DFT results

Within r2SCAN+D4, rhombohedral MoS₂ is found to have a cell volume (hexagonal axes, Z = 3) of 163.1 Å³.
AuSn₂Bi [C2/m] was studied in HSE, where its cell volume (8 atoms) equals 213.4 Å³ and its volume per atom equals 26.68 Å³.
GaAlS3 [Cm] was studied in MACE-MPA-0 (machine-learned potential), where its cell volume (Z = 4) equals 391.7 Å³.
Within GGA-PBE, Y2ScAlO6 [R-3] is found to have a cell volume (hexagonal axes, 30 atoms) of 349.3 Å³.
VPt₂SSe₅ [Cm] was studied in rev-vdW-DF2, where its cell volume equals 369.4 Å³, its number of formula units Z equals 2 and its volume per atom equals 20.52 Å³.
Re₃B [Cmcm] was studied in r2SCAN0, where its cell volume (16 atoms) equals 193.1 Å³ and its volume per atom equals 12.07 Å³.
Within rigid-ion Morse (force field), alpha-quartz SiO₂ is found to have a cell volume of 114.1 Å³ and a number of atoms in the cell of 9.
Within rev-vdW-DF2, Hf3ZrS8 [C2/m] is found to have a cell volume (24 atoms) of 519.3 Å³.
Within r2SCAN+D3(BJ), SiGeCl4 [Pmn21] is found to have a cell volume of 341.5 Å³ and a number of formula units Z of 2.
Au6InSn [Cmmm] was studied in LDA, where its cell volume (Z = 2) equals 288.2 Å³ and its volume per atom equals 18.02 Å³.
BeHg₃S₄ [I-42m] was studied in PET-OMat-S (machine-learned potential), where its cell volume equals 368.7 Å³ and its number of formula units Z equals 2.
Bi₂S₃ [C2/m] was studied in r2SCAN+D3(BJ), where its cell volume (20 atoms) equals 516.2 Å³ and its volume per atom equals 25.81 Å³.
PbMgS₂ [R3m] was studied in PET-MAD-S 1.6 (machine-learned potential), where its cell volume (hexagonal axes) equals 672.8 Å³, its number of formula units Z equals 6 and its volume per atom equals 28.04 Å³.
Within PET-OMat-S (machine-learned potential), Sr2Au2Ge3 [Cmcm] is found to have a cell volume of 664.9 Å³, a number of formula units Z of 4 and a volume per atom of 23.74 Å³.
Within rVV10, AlSeF [C2/m] is found to have a cell volume (12 atoms) of 235.9 Å³ and a volume per atom of 19.65 Å³.
Within r²SCAN, MgVCrCuZnSn [P4/mmm] is found to have a cell volume of 191.9 Å³ and a number of formula units Z of 2.
chalcopyrite ZnSnP2 [I-42d] was studied in r2SCANh, where its cell volume equals 360.3 Å³ and its number of atoms in the cell equals 16.
SrSnF₆ [R-3] was studied in r²SCAN, where its cell volume (hexagonal axes, 24 atoms) equals 316.1 Å³.
Within GGA-PBEsol, Ti₄Ge₂Ni₃Si₃ [C2] is found to have a cell volume (24 atoms) of 329.9 Å³.
Within r²SCAN, Ca₂O₅I [C2] is found to have a cell volume (Z = 2) of 255.8 Å³.
Within HSE, Cu₆Mg₃As₄S₁₂ [R3] is found to have a cell volume (hexagonal axes, Z = 3) of 1514 Å³.
Within SevenNet-0+D3(BJ) (machine-learned potential), SrGdF₅ [P4/mmm] is found to have a cell volume of 94.96 Å³ and a number of formula units Z of 1.
CdS [P6₃mc] was studied in AM05, where its cell volume (12 atoms) equals 296.5 Å³ and its volume per atom equals 24.71 Å³.
Within PBE+D3(BJ), LiH₂N [P4₂/ncm] is found to have a cell volume (16 atoms) of 111.4 Å³.
Within GGA-PBE, AlGaN₂ [Pmn2₁] is found to have a cell volume of 89.56 Å³ and a number of formula units Z of 2.
Within GGA-PBE, perovskite CeFeO₃ is found to have a cell volume (Z = 4) of 239.6 Å³ and a volume per atom of 11.98 Å³.
Within r2SCAN+rVV10, C10H7Br3N2O [P-1] is found to have a cell volume of 563.0 Å³ and a number of formula units Z of 2.
Pb₄SnTe₅ [I4/mmm] was studied in r2SCAN+rVV10, where its cell volume equals 674.1 Å³, its number of atoms in the cell equals 20 and its volume per atom equals 33.70 Å³.
Within LDA, Li₂SeO₃ [Cc] is found to have a cell volume of 258.6 Å³, a number of formula units Z of 4 and a volume per atom of 10.78 Å³.
Nb₅Mo₄Co [P4/mmm] was studied in SevenNet-l3i5 (machine-learned potential), where its cell volume (Z = 1) equals 166.8 Å³.
Within SevenNet-l3i5 (machine-learned potential), ScYO₃ [C2/m] is found to have a cell volume of 278.1 Å³ and a number of atoms in the cell of 20.
Mg₂Hg₂SSe₃ [P3m1] was studied in HSE, where its cell volume equals 216.0 Å³, its number of atoms in the cell equals 8 and its volume per atom equals 27.00 Å³.